First-principles data

| compound | symmetry | case | functional | E(ε) − E(0) [meV atom⁻¹] | tension-positive uniaxial stress [GPa] |
|---|---|---|---|---|---|
| GaSb | R$\bar{3}$m | uniaxial strain ∥ [0001]: -2% | DFT (PBEsol) | 3.211 | -1.808 |